| formula | theory | remark | result |
|---|---|---|---|
| BN/MgAl₂S₄ heterobilayer | r²SCAN+rVV10 with HSE06 band edges | - | conduction band offset (BN relative to MgAl₂S₄) 1.89 eV |
| WSe₂/MoₓW₁₋ₓSe₂ (x = 0.25) heterobilayer | r²SCAN+rVV10 with HSE06 band edges | - | conduction band offset (WSe₂ relative to Mo₀.₂₅W₀.₇₅Se₂) 0.0690 eV |
| Sb₂Te₃/MoTeS heterobilayer | r²SCAN+rVV10 with HSE06 band edges | - | conduction band offset (Sb₂Te₃ relative to MoTeS) 0.194 eV |
| PtSTe/GaSe heterobilayer | r²SCAN+rVV10 with HSE06 band edges | - | conduction band offset (PtSTe relative to GaSe) -0.385 eV |
| CdPSe₃/BiOBr heterobilayer | r²SCAN+rVV10 with HSE06 band edges | - | conduction band offset (CdPSe₃ relative to BiOBr) 0.988 eV |
| GaSe on MoSe2 | r²SCAN+rVV10 with HSE06 band edges | - | conduction band offset (GaSe relative to MoSe₂) 0.465 eV |
| MoSeS/MoSeTe heterobilayer | r²SCAN+rVV10 with HSE06 band edges | - | conduction band offset (MoSeS relative to MoSeTe) -0.854 eV |
| PtSTe/GeS heterobilayer | r²SCAN+rVV10 with HSE06 band edges | - | conduction band offset (PtSTe relative to GeS) -0.671 eV |
| HfSe3 on In2Se3-oct | r²SCAN+rVV10 with HSE06 band edges | unreliable, as it has next to no gap | conduction band offset (HfSe₃ relative to In₂Se₃-oct) 0.520 eV |
| PtSe2 on HfS2 | r²SCAN+rVV10 with HSE06 band edges | - | conduction band offset (PtSe₂ relative to HfS₂) 0.718 eV |
| MoSSe/MoₓW₁₋ₓTe₂ (x = 0.75) heterobilayer | r²SCAN+rVV10 with HSE06 band edges | - | conduction band offset (MoSSe relative to Mo₀.₇₅W₀.₂₅Te₂) 0.055 eV |
| CH/PbFI heterobilayer | r²SCAN+rVV10 with HSE06 band edges | - | conduction band offset (CH relative to PbFI) 3.17 eV |